Computed values

Nb2W (space group Cmme) by r2SCAN => density ρ 11.90 g cm⁻³, signed distance to the hull of all other phases (positive above) 21 meV atom⁻¹, cohesion energy 6.96 eV/atom, DOS at EF 0.97 per eV per atom
orthorhombic CsPt3Pb (space group Cmcm), spin-restricted by r2SCAN => density ρ 10.90 g cm⁻³, cohesion energy 4.29 eV/atom, DOS at EF 0.65 per eV per atom